Simulation summary

Formula & Space group & System & Theory & Remark & Surface formation energy [J m-2] \\
\hline
NiSb2O4 & P42/mbc & (100) surface & r²SCAN+U & - & 0.49 \\
La$_{2}$Y$_{2}$Ge$_{2}$O & I4/mmm, tetragonal & (1 0 0) slab, film 4.5 angstroms in thickness & DFT-PBEsol & - & 1.02 \\
defect chalcopyrite zinc aluminum telluride & - & (1 0 1) slab & DFT-r2SCAN & may be polar & 0.39 \\
GaCr$_{2}$Te$_{4}$ & Fd$\bar{3}$m, cubic & (1 0 0) slab & DFT-r2SCAN & - & 0.42 \\
LaFe$_{2}$Ge$_{2}$ & I4/mmm, tetragonal & (1 0 5) slab & DFT-r2SCAN & - & 1.25 \\
TaMn$_{2}$Co$_{3}$ & Cmmm, orthorhombic & (0 1 0) slab, film 6.2 angstroms in thickness & MACE-MPA-0 (machine-learned potential) & - & 2.10 \\
Na2PdH4 & I4/mmm & (101) surface, 12.3 Å film & DFT-HSE06 & - & 0.18 \\
Ra$_{3}$Lu$_{4}$O$_{9}$ & R$\bar{3}$m, rhombohedral & (02$\bar{2}$7) slab & DFT-r2SCAN & - & 1.05 \\